First-principles data

Ca₂LaRuO₆ (Pc) by HSE06 → calculated E_g (direct) 2.89 eV